Calculated properties

Crystal; Space group; Functional; Result
Ca3Fe2Ge3O12 garnet; -; r2SCAN+U; "elastic constant (C11) 248 GPa; elastic constant (C12) 87.3 GPa; elastic constant (C44) 73.6 GPa"
ScNiC2; Amm2; r²SCAN; "elastic constant (C44) 145 GPa; elastic constant (C55) 82.1 GPa; elastic constant (C66) 73.4 GPa"
Ag2SSe2Te; Cc; r2SCAN+rVV10; "elastic constant (C11) 43.9 GPa; elastic constant (C12) 25.9 GPa; elastic constant (C13) 5.6 GPa; elastic constant (C22) 63.9 GPa; elastic constant (C23) 20.1 GPa; elastic constant (C33) 24.3 GPa"
Hf-Cr-Ir compound Hf2Cr3Ir; P6_3/mmc; r²SCAN; "elastic constant (C11) 222 GPa; elastic constant (C12) 87.7 GPa; elastic constant (C13) 90.0 GPa; elastic constant (C33) 301 GPa; elastic constant (C44) 93.1 GPa"
Y3RhB7; Cmcm; r²SCAN; "elastic constant (C11) 343 GPa; elastic constant (C12) 84.3 GPa; elastic constant (C13) 82.6 GPa; elastic constant (C22) 332 GPa; elastic constant (C23) 76.9 GPa; elastic constant (C33) 380 GPa"
Ti3NbC2P2; P3m1; r²SCAN; "elastic constant (C11) 341 GPa; elastic constant (C12) 115 GPa; elastic constant (C13) 137 GPa; elastic constant (C33) 399 GPa; elastic constant (C44) 189 GPa; elastic constant (C14) -8.2 GPa"
Ba-In-Sn compound Ba3InSn8; P3m1; r²SCAN; "elastic constant (C11) 44.8 GPa; elastic constant (C12) 7.9 GPa; elastic constant (C13) 15.5 GPa; elastic constant (C33) 42.3 GPa; elastic constant (C44) 17.7 GPa; elastic constant (C14) -1.6 GPa"
C3H6Cl4CuN2O; P2_1/c; r2SCAN+rVV10; "elastic constant (C44) 4.0 GPa; elastic constant (C55) 4.3 GPa; elastic constant (C66) 14.3 GPa; elastic constant (C15) 1.1 GPa; elastic constant (C25) 1.7 GPa; elastic constant (C35) 0.3 GPa"